Computed values

With r²SCAN, we obtain for rhombohedral WHfLi2O6 [R3, No. 146] a magnetic moment of 0.00 μB/formula unit.

With r²SCAN, we obtain for Fe3Br6Cl2 [P1] a magnetic moment of 6.00 μB/formula unit.

With r²SCAN, we obtain for tetragonal BiZnBaAs [I4/mmm, No. 139] a magnetic moment of 0.00 μB/formula unit.

With r²SCAN+rVV10, we obtain for tetragonal Bi6Nd14O15 [P-4m2, No. 115] (remark: 4f moments left out) a magnetic moment of 0.00 μB/formula unit.

Calculations on orthorhombic PdRa2O3 [Immm, No. 71] with r²SCAN+rVV10 yield a magnetic moment of 0.00 μB/formula unit.

With r²SCAN+rVV10, we obtain for tetragonal LiPo4Te3 [P4/nmm, No. 129] a magnetic moment of 0.00 μB/formula unit.

Calculations on rhombohedral Ti6CN5 [R32, No. 155] with PBEsol (remark: another spin order may be lower) yield a magnetic moment of 1.67 μB/formula unit.

With r²SCAN, we obtain for Ca3Pt3Al [Cmcm] a magnetic moment of 0.00 μB/formula unit.

With r²SCAN, we obtain for NiRu3Sb8 [P2/m] a magnetic moment of 0.61 μB/formula unit.

Calculations on rhombohedral FeBr3 (iron(III) bromide) [R-3, No. 148] with LDA+U yield a magnetic moment of 0.00 μB/formula unit.

With r²SCAN, we obtain for tetragonal In2PdCo [P4/mmm, No. 123] a magnetic moment of 1.29 μB/formula unit.

Calculations on orthorhombic Y2O2(CO3) (yttrium oxycarbonate) [Cmcm, No. 63] with r²SCAN yield a magnetic moment of 0.00 μB/formula unit.

Calculations on Ni3O4 [Fd-3m] with r²SCAN+U yield a magnetic moment of 0.00 μB/formula unit.

Calculations on cubic CdThLi2 [Fm-3m, No. 225] with r²SCAN yield a magnetic moment of 0.00 μB/formula unit.

Calculations on FeCo3PtNi3 [P-4m2] with BLYP (remark: another spin order may be lower) yield a magnetic moment of 10.26 μB/formula unit.

Calculations on monoclinic AlNi3LiO5 [C2/m, No. 12] with r²SCAN yield a magnetic moment of 0.00 μB/formula unit.